Simulation summary

[DFT-r2SCAN] Rh₃Cu (space group I4/mmm, No. 139): cell volume = 212.5 Å³, number of formula units Z = 4
[DFT-r2SCAN] SrNiIn₄ (space group Pmma, No. 51): cell volume = 286.3 Å³, number of atoms in the cell = 12
[r²SCAN+SOC] Pd2CuSn2 (space group P-3m1): cell volume (Z = 1) = 91.90 Å³
[DFT-HSE06] LaZnSi (space group P6₃/mmc, No. 194): cell volume = 135.5 Å³, number of formula units Z = 2, volume per atom = 22.58 Å³
[PBE+D3(BJ)] PbSiP₂ (space group P3m1, No. 156): cell volume = 101.5 Å³, number of atoms in the cell = 4
[DFT-r2SCAN] Ba₂TiNbO₅S (space group P4mm, No. 99): cell volume (10 atoms) = 154.4 Å³, volume per atom = 15.44 Å³
[MACE-MPA-0 (machine-learned potential)] rhombohedral lanthanum ferrite: cell volume (hexagonal axes, Z = 6) = 376.5 Å³
[DFT-r2SCAN] Ta₂VCN₂ (space group Pm, No. 6): cell volume (Z = 1) = 65.24 Å³
[DFT-r2SCAN] Hf3Ni2Ge3 (space group Cmcm): cell volume = 508.2 Å³, number of atoms in the cell = 32
[r²SCAN+rVV10] Cd₂Be₃S₂Te₃ (space group R3m, No. 160): cell volume (hexagonal axes, Z = 3) = 705.2 Å³
[MACE-MPA-0 (machine-learned potential)] SrPd₂Ga₂ (space group I4/mmm, No. 139): cell volume = 208.6 Å³, number of atoms in the cell = 10
[DFT-r2SCAN] Ce3Nd2O9 (space group I-4m2): cell volume (Z = 2) = 417.5 Å³, volume per atom = 14.91 Å³
[DFT-r2SCAN] MgIn2S4 (space group Imma): cell volume = 621.6 Å³, number of formula units Z = 4
[MS1] Cr₆SnP (space group Pm3̄, No. 200): cell volume (8 atoms) = 97.14 Å³, volume per atom = 12.14 Å³
[WC] InGaPSb (space group P3m1, No. 156): cell volume = 107.7 Å³, number of formula units Z = 1
[AM05] MgGaAlSe4 (space group I-4): cell volume (14 atoms) = 357.8 Å³
[MACE-MPA-0 (machine-learned potential)] Hf4Pd2AgAu5 (space group I4mm): cell volume = 437.9 Å³, number of formula units Z = 2
[DFT-HSE06] ordered Sc₀.₇₅In₀.₂₅N (space group Cmmm, No. 65): cell volume (16 atoms) = 186.6 Å³
[DFT-PBEsol] Ir₇Zn (space group Fm3̄m, No. 225): cell volume = 446.5 Å³, number of formula units Z = 4
[DFT-r2SCAN] Nb₂CrFe (space group Fm3̄m, No. 225): cell volume = 229.3 Å³, number of formula units Z = 4
[DFT-PBE] CuAu-I ordered In₀.₅Ga₀.₅As (space group P4̄m2, No. 115): cell volume (4 atoms) = 106.5 Å³, volume per atom = 26.62 Å³
[DFT-r2SCAN] Ba2Zn3Ga5 (space group P-4m2): cell volume = 220.3 Å³, number of atoms in the cell = 10, volume per atom = 22.03 Å³
[DFT-r2SCAN] MgLaNi₂Sn₂ (space group P3̄m1, No. 164): cell volume (6 atoms) = 123.4 Å³
[DFT-r2SCAN] ScNiPtZn (space group F4̄3m, No. 216): cell volume = 235.7 Å³, number of atoms in the cell = 16
[r²SCAN+U] CsLi₂FeF₆ (space group I4mm, No. 107): cell volume (20 atoms) = 295.4 Å³, volume per atom = 14.77 Å³
[HSEsol] BaYTa₂N₅ (space group P4/mmm, No. 123): cell volume = 122.6 Å³, number of formula units Z = 1
[GFN1-xTB (tight binding)] 2H-tungsten diselenide: cell volume (Z = 2) = 113.1 Å³
[DFT-PBEsol] In2Ge2S7 (space group C2/m): cell volume = 524.0 Å³, number of formula units Z = 2
[DFT-r2SCAN] LaNiZn₃ (space group Cmcm, No. 63): cell volume (20 atoms) = 363.0 Å³
[r²SCAN50] MgZn2P2 (space group P-3m1): cell volume = 85.92 Å³, number of atoms in the cell = 5
[DFT-r2SCAN] bismuth ferrite (space group R3m, No. 160): cell volume (hexagonal axes, 15 atoms) = 197.9 Å³, volume per atom = 13.19 Å³
[DFT-r2SCAN] BaYZn₄ (space group C2/m, No. 12): cell volume = 285.1 Å³, number of atoms in the cell = 12